DFT results

We ran r2SCAN+rVV10 on C$_{22}$H$_{28}$N$_2$O$_4$ (P$\bar{1}$) and found that its unit-cell volume is 469.8 Å³, its number of atoms in the cell is 56 and its volume per atom is 8.390 Å³.
When AlBN$_2$ (P$\bar{6}$m2) is calculated with DFT (LDA), the unit-cell volume is 47.33 Å³ and the number of formula units Z is 1.
We ran DFT-r2SCAN on CaPdGe$_3$ (I4mm) and found that its conventional cell volume (10 atoms) is 198.0 Å³ and its volume per atom is 19.80 Å³.
When Mg$_3$AuCu$_2$ (P$\bar{3}$m1) is calculated with DFT-r2SCAN, the volume of the conventional unit cell (Z = 1) is 95.87 Å³ and the volume per atom is 15.98 Å³.